Calculated properties

At the r²SCAN+rVV10 level, SrAg2SnSe4 (I222) shows a unit cell volume (16 atoms) of 423.5 Å³ and a volume per atom of 26.47 Å³. According to DFT-PBE, Ba2O6SnTi (P4/mmm) has a unit cell volume (10 atoms) of 138.0 Å³. At the r²SCAN+D3(BJ)-ATM level, C14H14N4S6 (P-1) shows a unit cell volume (38 atoms) of 437.4 Å³. According to DFT-PBEsol, PSbTa4W18 (P4mm) has a unit cell volume of 386.2 Å³ and a number of atoms in the cell of 24. According to DFT-r2SCAN, WO3 (P4/nmm) has a unit cell volume of 112.1 Å³ and a number of atoms in the cell of 8. According to DFT-r2SCAN, CaY3Zn8 (R3m) has a unit cell volume (hexagonal axes, 36 atoms) of 682.6 Å³. At the WC level, Cd3S4Zn (R-3m) shows a unit cell volume (hexagonal axes) of 450.3 Å³ and a number of formula units Z of 3. According to r²SCAN+rVV10, AgBr3K (Pnma) has a unit cell volume of 584.0 Å³ and a number of formula units Z of 4.